Calculated properties

| Formula | Symmetry | Functional | Remark | Result |
|---|---|---|---|---|
| KMo3Se3 | P63/m | r²SCAN | - | unit-cell volume (14 atoms) 328.0 Å³ |
| delafossite ScCuO2 | R-3m | r²SCAN | - | conventional cell volume (hexagonal axes) 153.9 Å³; number of atoms in the cell 12; volume per atom 12.82 Å³ |
| YB4 | P4/mbm | BEEF-vdW | - | volume of the unit cell (Z = 4) 202.8 Å³; volume per atom 10.14 Å³ |
| AgO8Pd4 | R-3m | r²SCAN | - | unit-cell volume (hexagonal axes, 39 atoms) 545.6 Å³; volume per atom 13.99 Å³ |
| rock-salt rubidium fluoride | Fm-3m | PET-OMat-S+D3(BJ) (machine-learned potential) | - | unit cell volume 182.1 Å³; number of formula units Z 4 |
| InAlAsSb | Pmm2 | vdW-DF-cx | - | conventional cell volume 116.4 Å³; number of formula units Z 1; volume per atom 29.09 Å³ |
| TaW2 | P21/m | HSE06 | - | volume of the unit cell 98.59 Å³; number of atoms in the cell 6; volume per atom 16.43 Å³ |
| Ag3LiSSe | P-6m2 | r²SCAN | - | unit cell volume 249.7 Å³; number of formula units Z 2 |
| O5Rb5Sb | C2/c | r²SCAN | - | unit cell volume (44 atoms) 929.7 Å³; volume per atom 21.13 Å³ |
| GaH2Na | Pnma | r²SCAN | - | unit cell volume (Z = 4) 229.6 Å³; volume per atom 14.35 Å³ |
| Ga2Hf | Cmcm | MACE-MPA-0 (machine-learned potential) | - | volume of the unit cell (12 atoms) 213.5 Å³; volume per atom 17.79 Å³ |
| FeAlRh2O6 | P-6m2 | r²SCAN+U | - | unit cell volume 103.5 Å³; number of formula units Z 1 |
| CuGaSiY | Cmcm | r²SCAN | - | unit cell volume (Z = 4) 279.2 Å³ |
| Fe2O12Te3 | P21/c | PBEsol | not the ground state | unit cell volume (Z = 4) 1032 Å³; volume per atom 15.17 Å³ |
| AuC2GaNb4 | P-6m2 | r²SCAN | - | conventional cell volume 117.8 Å³; number of formula units Z 1 |
| tantalum pentoxide (Ta2O5) | Cmmm | PBEsol | - | unit cell volume (Z = 2) 193.2 Å³ |
| CdGe2Na2S6 | Cc | vdW-DF2 | - | unit cell volume (44 atoms) 1147 Å³ |
| In2O6SnTa2 | C2/m | HSE06 | - | conventional cell volume 364.8 Å³; number of formula units Z 2 |
| La2STe | P63/mmc | LAK | - | unit cell volume 249.7 Å³; number of atoms in the cell 8; volume per atom 31.22 Å³ |
| Sr2CaWO6 | P21/c | HSE06 | - | unit-cell volume (20 atoms) 276.8 Å³; volume per atom 13.84 Å³ |
| Br2Cs3GeI3 | Cmcm | r²SCAN+rVV10 | - | cell volume V (Z = 4) 1643 Å³; volume per atom 45.65 Å³ |
| GaInN2 | R-3m | GFN1-xTB (tight binding) | - | volume of the conventional unit cell (hexagonal axes) 151.0 Å³; number of formula units Z 3; volume per atom 12.59 Å³ |
| Ag2Ga2SeTe3 | C2 | r²SCAN+rVV10 | - | cell volume (16 atoms) 458.4 Å³ |
| Co3Rh | Pmm2 | PBE | - | unit cell volume (Z = 1) 47.41 Å³; volume per atom 11.85 Å³ |